Simulation summary

According to DFT (PBE), Cr2B (dichromium boride) [P6222] has a unit-cell volume of 169.0 Å³ and a number of atoms in the cell of 18.
At the DFT (r2SCAN) level, La3Rh6Bi5 [Pmmn] shows a unit-cell volume (Z = 2) of 647.9 Å³.
According to DFT (r2SCAN), ScTiPt4Al2 [P4/mmm] has a unit-cell volume (8 atoms) of 125.1 Å³.
According to optB86b-vdW, V3InC2 [P63/mmc] has a unit-cell volume (12 atoms) of 141.1 Å³ and a volume per atom of 11.76 Å³.
At the DFT (PBE) level, AgCoAsCl [R3m] shows a unit-cell volume (hexagonal axes) of 218.9 Å³ and a number of atoms in the cell of 12.
At the DFT (r2SCAN) level, V2WRh9 [R-3m] shows a unit-cell volume (hexagonal axes) of 491.8 Å³ and a number of formula units Z of 3.
At the r2SCAN+rVV10 level, CaZn2P2 [P-3m1] shows a unit-cell volume (5 atoms) of 93.95 Å³.
According to DFT (r2SCAN), MnCoAlB2 [Cmcm] has a unit-cell volume of 184.0 Å³ and a number of formula units Z of 4.
According to DFT (PBE), NaLiSe [F-43m] has a unit-cell volume (12 atoms) of 273.2 Å³.
At the PBE+D3(BJ) level, NaSn2 [I4/mmm] shows a unit-cell volume of 159.1 Å³ and a number of formula units Z of 2.
At the DFT (LDA) level, TaMoWReSe8 [Pmm2] shows a unit-cell volume (Z = 1) of 231.2 Å³.
At the DFT (r2SCAN) level, Li2Pt3B [P4332] shows a unit-cell volume of 313.0 Å³, a number of atoms in the cell of 24 and a volume per atom of 13.04 Å³.
At the optB88-vdW level, rock-salt scandium nitride [Fm-3m] shows a unit-cell volume of 91.12 Å³, a number of atoms in the cell of 8 and a volume per atom of 11.39 Å³.
According to DFT (r2SCAN), corundum-type V2O3 [R-3c] has a unit-cell volume (hexagonal axes, 30 atoms) of 297.3 Å³.
According to MACE-MPA-0 (machine-learned potential), Sr2Fe2OS2Br2 [I4/mmm] has a unit-cell volume of 397.6 Å³, a number of formula units Z of 2 and a volume per atom of 22.09 Å³.
According to r2SCAN+rVV10, In4As2Se3 [C2] has a unit-cell volume of 509.8 Å³ and a number of atoms in the cell of 18.
At the DFT (PBEsol) level, NbRu [R-3m] shows a unit-cell volume (hexagonal axes) of 92.61 Å³ and a number of formula units Z of 3.
At the SevenNet-l3i5 (machine-learned potential) level, PtNi3GeSi3 [Pm] shows a unit-cell volume of 106.4 Å³ and a number of atoms in the cell of 8.
According to r2SCAN+rVV10, CsPbClF2 [P4mm] has a unit-cell volume of 135.6 Å³, a number of atoms in the cell of 5 and a volume per atom of 27.12 Å³.
At the r2SCAN+U level, usovite-type Ba2CaCoV2F14 shows a unit-cell volume (Z = 4) of 1092 Å³ and a volume per atom of 13.65 Å³.
According to DFT (PBEsol), CuInSe2 [P-4m2] has a unit-cell volume (4 atoms) of 96.58 Å³.
According to DFT (PBEsol), NaSiGe5 [Cmc21] has a unit-cell volume of 596.8 Å³, a number of atoms in the cell of 28 and a volume per atom of 21.31 Å³.
At the DFT (PBEsol) level, Li2SrSiO4 (lithium strontium orthosilicate) [P3121] shows a unit-cell volume (Z = 3) of 270.2 Å³.
At the DFT (r2SCAN) level, Ba2ZnAs2 [Ibam] shows a unit-cell volume (Z = 4) of 614.8 Å³.